Calculated properties

AgMg4(AsO4)3 [I-42d] by HSE06 hybrid DFT → theoretical least direct gap 4.05 eV, theoretical band gap with spin-orbit coupling 3.88 eV
IrBrCl6 [C2/c] by r2SCAN+rVV10 → theoretical least direct gap 0.22 eV
cadmium metagermanate ilmenite [R-3] by HSE06 hybrid DFT → theoretical least direct gap 3.52 eV
calcium amidoborane (CaB2N2H10) [C2] by HSE06 hybrid DFT → theoretical least direct gap 5.81 eV
MgCd2Se3 [Imm2] by r2SCAN+rVV10 → theoretical least direct gap 1.67 eV
Fr2TlGaF6 [Fm-3m] by HSE06 hybrid DFT → theoretical least direct gap 6.53 eV, theoretical band gap with spin-orbit coupling 5.78 eV, theoretical least direct gap with spin-orbit coupling 6.15 eV
Zr2O(AsO4)2 [C2/m] by HSE06 hybrid DFT → theoretical least direct gap 6.45 eV, theoretical band gap with spin-orbit coupling 6.36 eV
Tm2Sn2O7 [Fd-3m] by HSE06 hybrid DFT (remark: 4f levels left out) → theoretical least direct gap 4.50 eV